DFT results

Compound; Symmetry; Theory; Cell volume [Å³]; Number of formula units Z
PbGe₂SiO₈; C2, No. 5; GGA-PBE; 392.5; 2